Computed values

MACE-MPA-0 (machine-learned potential) predicts that PuGa2 (P6/mmm) has a conventional cell volume (Z = 1) of 61.09 Å³.

r²SCAN predicts that EuLuAgS3 (C2/m) has a unit cell volume (Z = 4) of 529.4 Å³.

GGA-PBEsol predicts that Rh₂LaB₂C (I4/mmm) has a volume of the conventional unit cell of 152.2 Å³ and a number of formula units Z of 2.

GGA-PBEsol predicts that TiCs₂BrI₅ (I4mm) has a unit-cell volume (Z = 2) of 711.3 Å³ and a volume per atom of 39.51 Å³.

PBE+U gives Ba4VO6 (R-3c) a cell volume (hexagonal axes) of 1163 Å³ and a number of formula units Z of 6.

r²SCAN predicts that AgRu₅W₄ (C2/m) has a unit cell volume (Z = 2) of 294.9 Å³.

r²SCAN predicts that Ga₅P₂AsSb₂ (R3m) has a conventional cell volume (hexagonal axes) of 722.3 Å³ and a number of formula units Z of 3.

r²SCAN predicts that SnAlSrH (P3m1) has a cell volume of 89.65 Å³ and a number of atoms in the cell of 4.

PBE+D3(BJ) gives ZnGeN₂ (zinc germanium nitride) (P6̄m2) a cell volume V (4 atoms) of 51.71 Å³.

PET-OMAD-S (machine-learned potential) gives B2 RuV (Pm3̄m) a cell volume V of 26.18 Å³ and a number of atoms in the cell of 2.

r²SCAN+rVV10 predicts that GaSbCl₆ (P2₁/c) has a unit cell volume (Z = 4) of 900.5 Å³.

GGA-PBEsol gives Sc2ZrN2 (R-3m) a unit cell volume (hexagonal axes) of 211.8 Å³, a number of formula units Z of 3 and a volume per atom of 14.12 Å³.